DFT results

Within DFT-PBEsol, CuAsP in P21/c is found to have a density ρ of 5.38 g/cm3 and an energy above the lowest-energy combination of other phases of 50 meV/atom.
Within DFT-r2SCAN, a neutral palladium monovacancy in tetragonal CaY2Pd in P4/mmm (32-atom simulation cell, with respect to the elemental phases) is found to have an energy of formation of 2.31 eV.
Within PET-MAD-S 1.6 (machine-learned potential), InGa2AlSb4 in I-4 (+3% uniaxial strain along [110]) is found to have a lowest zone-center optical phonon frequency (negative if imaginary) of 53.54 cm^-1.
cubic Ni2CuAl in Fm-3m was studied in DFT-r2SCAN, where its electronic density of states near the Fermi level (within about 0.2 eV) equals 0.562 states/eV per atom, its mean carrier speed at the Fermi energy equals 4.788 10⁵ m/s, its free-carrier plasma energy averaged over all directions equals 6.308 eV, its (ρλ)_avg over directions equals 7.168 10⁻¹⁶ Ω m² and its energy difference ΔE with respect to the P4/mmm phase equals 24.68 meV/atom.
InAlP2Se8 in P222 was studied in r²SCAN and r²SCAN+rVV10 (remark: signs depend on the cell's orientation), where its ionic contribution to the clamped EO tensor element r41 equals -2.22 pm/V, its ionic contribution to the clamped EO tensor element r52 equals -0.65 pm/V and its ionic contribution to the clamped EO tensor element r63 equals -0.26 pm/V.
monoclinic ZrTi2Ni2Pd2As4 in Pm was studied in DFT-r2SCAN, where its dNN(Ni–As) equals 2.33 angstrom, its dNN(Pd–As) equals 2.43 angstrom, its dNN(Ti–As) equals 2.60 angstrom and its dNN(Zr–As) equals 2.60 angstrom.
Within r²SCAN+rVV10, GaAl2Te3 in C2/m is found to have a me* of 0.30 m₀.
Zr2Ta4Ga3C3 in C2/c was studied in DFT-r2SCAN, where its occupation n_4d per Zr atom equals 3.0, its occupied Zr 4d band center relative to the Fermi level equals -3.02 eV, its occupation n_5d per Ta atom equals 3.9, its occupied Ta 5d band center relative to the Fermi level equals -3.52 eV, its occupation n_4s per Ga atom equals 1.1 and its occupied Ga 4s band center relative to the Fermi level equals -6.81 eV.
An oxygen monovacancy in orthorhombic Ca2BiVO6 in Cmc2_1 (site 8b, x/a = 0.15, y/b = 0.5, z/c = 0.75) was studied in r²SCAN with HSE06 band edges (remark: further charges may be stable), where its charge-state transition level (+2/0) referenced to the VBM equals 2.28 eV and its charge-state transition level (+2/0) under the CBM equals 1.93 eV.
Within r²SCAN+rVV10, Ba2BiGeS5 in Cmc21 is found to have an occupied Ge 4s band center relative to the Fermi level of -9.23 eV, an occupation n_4p per Ge atom of 2.2, an occupation n_3p per S atom of 4.9 and an occupied S 3p band center relative to the Fermi level of -3.45 eV.
Within r²SCAN+rVV10, KLaGeSe4 in P21 is found to have a ⟨V_Bader⟩(K) of 22.2 Å³, a ⟨V_Bader⟩(La) of 22.1 Å³, a ⟨V_Bader⟩(Ge) of 14.8 Å³ and a ⟨V_Bader⟩(Se) of 36.8 Å³.
tetragonal Sr2Pt3ZnSn4 in P-4m2 was studied in DFT-r2SCAN, where its DOS at EF equals 0.39 per eV per atom.
Within r²SCAN+rVV10, triclinic C20H13ClS in P-1 is found to have an elastic tensor component C45 of 1.8 GPa, an elastic tensor component C46 of 0.7 GPa and an elastic tensor component C56 of -2.5 GPa.
Within r²SCAN+rVV10 with HSE06 band edges, a sulfur monovacancy in hexagonal ordered W0.25Mo0.75S2 in P-6m2 (2h (1/3, 2/3, z) site with z = 0.44) is found to have a number of unpaired spins in charge state 0 of 0.00 and a number of unpaired spins in charge state -1 of 1.
Within DFT-r2SCAN, monoclinic Nb2WMo6 in C2/m is found to have a mean atomic volume of 16.1 A^3/atom.
BaCu13 in Fm-3c was studied in DFT-r2SCAN, where its volume-normalised absorption cross-section of a small spherical particle in water over 400–700 nm equals 22 μm²/μm³ and its volume-normalised absorption cross-section of a small spherical particle in water over 700–1350 nm equals 4.1 μm²/μm³.
Within r²SCAN+rVV10, K4TlNp3Se8 in R-3m is found to have a magnetization M of 0.00 μB per atom.
a Zr/Ga2AsP(001) stack was studied in r²SCAN with HSE06 band edges (remark: this method failed a lab check: a barrier's change between two contacts on one III–V crystal; this method failed a lab check: a barrier's change between two nitrides or other such compounds on Si or Ge), where its n-type barrier height equals 0.66 eV and its p-type barrier height equals 1.14 eV.
tetragonal Lu2CuO4 in I4/mmm was studied in DFT-r2SCAN, where its magnetization M equals 0.00 μB per atom.
Within r²SCANh, trigonal Cu2CrGaO4 in P-3m1 (up-up-down spin configuration) is found to have a magnetization M of 0.12 μB per atom.
tetragonal PdAl2 in I4/mmm was studied in DFT-PBEsol, where its lowest zone-center optical phonon frequency (negative if imaginary) equals 175.2 cm^-1.
Within r²SCAN+rVV10 with HSE06 band edges, an orthorhombic SiS2(010)/orthorhombic Au2O3(010) heterostructure is found to have a valence band offset Ev(SiS2) − Ev(Au2O3) of -0.39 eV and a conduction band offset Ec(SiS2) − Ec(Au2O3) of 0.98 eV.
monoclinic Fr2SnTe2Se in C2/m was studied in r²SCAN+rVV10, where its ⟨V_Bader⟩(Fr) equals 46.6 Å³, its ⟨V_Bader⟩(Sn) equals 24.1 Å³, its ⟨V_Bader⟩(Te) equals 57.6 Å³ and its ⟨V_Bader⟩(Se) equals 42.1 Å³.
cubic Sr2InRhO6 in Fm-3m was studied in DFT-r2SCAN, where its dNN(Rh–O) equals 1.94 angstrom, its dNN(In–O) equals 2.09 angstrom and its dNN(Sr–O) equals 2.85 angstrom.